[r2SCAN+rVV10] tetragonal BaTiO₃(100)/SrTiO₃(100): work of separation = 2.75 J/m², shortest distance across = 2.02 Å
[r2SCAN+rVV10] CoSn₂(101)/Mo₃Si(110): work of separation = 3.58 J/m², shortest distance across = 2.42 Å, contact potential = 0.506 eV
[r2SCAN+rVV10] NaYS₂(101̄4)/BaSnO₃(100): work of separation = 2.04 J/m², shortest distance across = 2.44 Å, interface dipole = 0.52 eV
[r2SCAN+rVV10] CsS(011)/MgAl₂O₄(110): work of separation = 0.54 J/m², shortest distance across = 2.44 Å, interface dipole = -1.33 eV
[r2SCAN+rVV10] fcc Co(111)/Ti₂AlN(0001): work of separation = 5.24 J/m², shortest distance across = 2.38 Å, contact potential = 0.09 eV
[r2SCAN+rVV10] PtSn₂(111)/GaAs(110), coincidence cell 3 (remark: this method failed a lab check: work of separation): work of separation = 0.787 J/m²
[r2SCAN+rVV10] C2/c Li3TaO4(001) on F-43m NbRuSb(100): work of separation = 1.11 J/m², shortest distance across = 2.06 Å, interface dipole = 0.17 eV
[r2SCAN+rVV10] Cu(100)/Hf₂N₂S(011̄1) (remark: this method failed a lab check: work of separation): work of separation = 1.65 J/m²
[r2SCAN+rVV10] P-3m1 SrMg2Sb2(10-11) on P42/mnm SnO2(101), fit 2: work of separation = 1.48 J/m², shortest distance across = 1.99 Å, interface dipole = -1.85 eV
[r2SCAN+rVV10] hexagonal MoS₂(0001)/IrF₃(011̄2): work of separation = 0.321 J/m², shortest distance across = 2.76 Å, interface dipole = -1.25 eV
[r2SCAN+rVV10] HoNiSb(110)/CuGaSe₂(110): work of separation = 1.35 J/m², shortest distance across = 2.27 Å, interface dipole = -1.12 eV
[r2SCAN+rVV10] CaPtO₃(010)/SnS₂(0001): work of separation = 0.950 J/m², shortest distance across = 2.92 Å, interface dipole = -3.74 eV
[r2SCAN+rVV10] Pm-3m LaMg(110) on F-43m GaP(110) (remark: this method failed a lab check: work of separation): work of separation = 2.30 J/m²
[r2SCAN+rVV10] Fm-3m CaO(100) on Cmcm CsCuO(100): work of separation = 0.542 J/m², shortest distance across = 2.45 Å, interface dipole = 0.498 eV
[r2SCAN+rVV10] tetragonal ZrO₂(100)/rhombohedral InSe(0001), coincidence cell 2: work of separation = 0.479 J/m², shortest distance across = 3.04 Å, interface dipole = 0.227 eV
[r2SCAN+rVV10] AlSb(110)/CsF(110), coincidence cell 4: work of separation = 0.606 J/m², shortest distance across = 1.72 Å, interface dipole = 2.17 eV